We ran r2SCAN meta-GGA on HfTi$_3$Au$_4$ (space group Fmm2) (remark: another spin order may be lower) and found that its total magnetic moment is 3.98 μB per formula unit.
When CoZn$_2$Ga$_2$ (space group Pn-3m) is calculated with r2SCAN meta-GGA, the total magnetic moment is 0.00 μB per formula unit.
When double perovskite LiLa$_2$SbO$_6$ is calculated with HSE06 hybrid DFT, the total spin moment per formula unit is 0.00 μB.
When LiCa$_2$P (space group P6$_3$/mmc) is calculated with GGA-PBE, the magnetic moment is 0.00 μB/formula unit.
When BaB$_2$C$_4$ (space group C2) is calculated with SCAN, the magnetic moment per formula unit is 0.00 μB.
When La3MoO7 (space group P212121) is calculated with r2SCAN+U, the magnetic moment is 0.00 μB/formula unit.
We ran HSE06 hybrid DFT on LaCd$_2$SbO$_6$ (space group Cm) and found that its total spin moment is 0.00 μB per formula unit.
When ScCo$_2$NiB (space group P4/mmm) is calculated with r2SCAN meta-GGA, the total magnetic moment is 0.00 μB per formula unit.